First-principles data

Q: What does r²SCAN give for Y6Ag5Ge [Cmmm]?
A: The unscreened Drude ħω_p is 2.98 eV, the lowest unscreened intraband plasma energy over electric-field directions is 2.67 eV, the lowest plasmon frequency is 11.79 eV, the negative of the ratio of the real to the imaginary part of the permittivity at 633 nm is 0.17, the total solar absorptance of an opaque surface is 45 % and the luminous transmittance T_lum for a 10 nm thin film is 41 %.

Task: estimate the r2SCAN with HSE06 band edges result for Pb vacancy in pre-perovskite PbTiO3 [I4/m] (in the growth that favours it most) (remark: further charges may be stable).
Answer: energy of formation for net charge +1 with the electron chemical potential at the VBM 2.37 eV, energy of formation for net charge 0 with the electron chemical potential at the VBM 3.23 eV and energy of formation for net charge -2 with the electron chemical potential at the VBM 4.84 eV

Task: estimate the r²SCAN result for Sc3FeAl3Sn2 [P-62m].
Answer: Sc 3d projected DOS at the Fermi level (states/eV per Sc atom) 0.19, Fe 3d projected DOS at the Fermi level (states/eV per Fe atom) 0.20, Al 3p projected DOS at the Fermi level (states/eV per Al atom) 0.024, Sn 5s projected DOS at the Fermi level (states/eV per Sn atom) 0.001 and Sn 5p projected DOS at the Fermi level (states/eV per Sn atom) 0.029

Q: What does r2SCAN+U+rVV10 shifted to the HSE06 gap give for KAgCoCl5 [C2/c]?
A: The principal index of refraction at λ = 589 nm with vibration direction 13° from c is 1.32, the refractive index for 589 nm light polarised at an angle of 34° to the a-axis is 1.96 and the refractive index along the b axis at 589 nm is 2.02.

Task: estimate the r²SCAN result for Ag2HgNpO6 [P-1].
Answer: n-type DOS effective mass 6.0 m₀, conduction-band effective DOS at room temperature 3.7e+20 cm^-3, energy difference from the first conduction band to the next with the same spin 0.29 eV, mh* 2.9 m₀, hole density-of-states effective mass 4.3 m₀ and valence band effective density of states Nv at room temperature 2.2e+20 cm^-3

Task: estimate the r²SCAN result for PbGe2SSe2 [Imm2].
Answer: effective mass of electrons 0.18 m₀

Task: estimate the r²SCAN result for Sr2GaTaO6 (strontium gallium tantalate) [C2/m].
Answer: average vibrational frequency of the strontium atoms 130 1/cm, average vibrational frequency of the gallium atoms 240 1/cm, average vibrational frequency of the tantalum atoms 191 1/cm and average vibrational frequency of the oxygen atoms 418 1/cm

Q: What does r²SCAN give for Sc6MnAs2 [P-62m]?
A: The C11 is 148 GPa, the C12 is 46.6 GPa, the C13 is 49.7 GPa, the C33 is 99.1 GPa and the C44 is 60.9 GPa.